r²SCAN+rVV10 run on SnP2O6 (Pbca, no. 61) finished: unit cell volume = 1079 Å³, number of formula units Z = 8
PET-OMat-S (machine-learned potential) run on Ga5AlP4As2 (Cm, no. 8) finished: volume of the conventional unit cell = 522.4 Å³, number of formula units Z = 2, volume per atom = 21.77 Å³
vdW-DF-cx run on Ge3As2Te6 (R-3m) finished: volume of the conventional unit cell (hexagonal axes, 33 atoms) = 880.1 Å³
r²SCAN+U run on Mn(SO4)2 (R3, no. 146) finished: unit cell volume (hexagonal axes, 99 atoms) = 1201 Å³, volume per atom = 12.13 Å³
PBEsol run on Mg2ScAu (F-43m) finished: unit cell volume (Z = 4) = 301.1 Å³, volume per atom = 18.82 Å³
LDA run on AlAs (P42/mnm) finished: cell volume = 187.8 Å³, number of atoms in the cell = 8
PBEsol run on Li2WO3(TeO3) (P21/c) finished: cell volume (Z = 4) = 481.2 Å³
PBEsol run on UNi5Si3 (P4/mmm) finished: unit cell volume (Z = 1) = 114.1 Å³
rev-vdW-DF2 run on Hf2ZrTiSe8 (C2/m, no. 12) finished: unit-cell volume (24 atoms) = 597.1 Å³
rev-vdW-DF2 run on NiBr2 (R-3m, no. 166) finished: conventional cell volume (hexagonal axes, Z = 3) = 208.8 Å³, volume per atom = 23.20 Å³
r2SCAN run on Cs4(CN)Br3 (R3m, no. 160) finished: volume of the unit cell (hexagonal axes, 27 atoms) = 1166 Å³
r2SCAN run on LaAgCuAl3 (P-6m2, no. 187) finished: unit cell volume = 112.4 Å³, number of atoms in the cell = 6
r2SCAN run on Rb2CaSn2Se4 (C2/m, no. 12) finished: conventional cell volume = 580.1 Å³, number of atoms in the cell = 18
r2SCAN run on Zn2Ge2P3As (C2, no. 5) finished: unit cell volume (16 atoms) = 328.2 Å³, volume per atom = 20.52 Å³
HISS run on YPd5Sn (P4/mmm, no. 123) finished: conventional cell volume = 125.4 Å³, number of atoms in the cell = 7, volume per atom = 17.91 Å³
PBEsol run on Co4Rh5Zn (P4/mmm, no. 123) finished: volume of the conventional unit cell (Z = 1) = 122.9 Å³
r2SCAN run on Hf2Co (Fd-3m) finished: volume of the conventional unit cell (Z = 32) = 1712 Å³
r2SCAN run on inverse spinel Mg2SnO4 (Imma, no. 74) finished: conventional cell volume = 323.1 Å³, number of formula units Z = 4
r2SCAN run on Ba3Au2Zn2 (Immm, no. 71) finished: unit cell volume (14 atoms) = 442.1 Å³
HSE06 run on VZn3 (Fmmm) finished: unit cell volume (Z = 4) = 237.6 Å³
PBEsol run on MgB2SnO6 (R-3) finished: conventional cell volume (hexagonal axes, Z = 3) = 288.6 Å³, volume per atom = 9.620 Å³
MACE-MPA-0 (machine-learned potential) run on Na2Rb2TeSe (Imma, no. 74) finished: unit-cell volume = 926.6 Å³, number of formula units Z = 4
r²SCAN+U run on Co2Sc3AlO8 (P4332, no. 212) finished: unit-cell volume = 632.8 Å³, number of atoms in the cell = 56, volume per atom = 11.30 Å³
RPBE run on Ru11Ir (Pmm2, no. 25) finished: unit cell volume (Z = 1) = 168.2 Å³
SOGGA run on Cd3Cu (Pmm2, no. 25) finished: volume of the conventional unit cell = 71.05 Å³, number of atoms in the cell = 4
PBEsol run on Pt2NiAuAl6 (P3m1, no. 156) finished: cell volume V (10 atoms) = 155.9 Å³
PET-MAD-S 1.6 (machine-learned potential) run on HfTiIr2Si4 (Pm, no. 6) finished: unit cell volume = 119.2 Å³, number of formula units Z = 1
PBEsol run on Sc6AgTeSe (P-62m, no. 189) finished: unit cell volume = 375.3 Å³, number of atoms in the cell = 18, volume per atom = 20.85 Å³
r2SCAN run on Gd2O2Te (I4/mmm, no. 139) finished: unit cell volume (Z = 2) = 198.1 Å³
HSE06 run on Ba2Y2LiAg3 (I4mm, no. 107) finished: volume of the unit cell = 474.1 Å³, number of formula units Z = 2, volume per atom = 29.63 Å³
PBE run on Ti6BiSb (Pm-3, no. 200) finished: volume of the unit cell = 146.0 Å³, number of atoms in the cell = 8
PET-OMAD-S (machine-learned potential) run on W2GeSi3 (Cmmm, no. 65) finished: unit-cell volume = 330.4 Å³, number of atoms in the cell = 24